Sr3AlSb3 [Cmce]
functional: r2SCAN+rVV10
high-frequency edge of the phonon DOS: 308 cm^-1
frequency of the highest longitudinal optical (LO) mode at the Γ point: 308 cm^-1
DOS-weighted average phonon frequency ω_av: 123 cm^-1
T_D derived from the average phonon frequency: 236 K
width of the largest phonon bandgap: 107 cm^-1
zero-point vibrational energy (ZPVE): 22.9 meV per atom

Pb3Zn3PoO6(PO4)2 [P321]
functional: r2SCAN
energy above the hull (EAH): 5 meV per atom
cohesive energy: 4.41 eV per atom
theoretical density: 6.73 g/cc
formation enthalpy with spin-orbit coupling: -1.656 eV per atom

ScIn6GaN8 [C2/m], neutral vacant N site (Va_N) (site 4 of 4), 32-atom cell, from the pure elements
functional: LDA
remark: doubtful: it includes the strain energy of another functional's geometry
formation enthalpy: 1.65 eV

Sr3GeO [Pnma], mobile holes (h⁺)
functional: HSE06 + SOC
peak thermoelectric power factor per relaxation time at 600 K: 18 ×10¹⁰ W/(m K² s)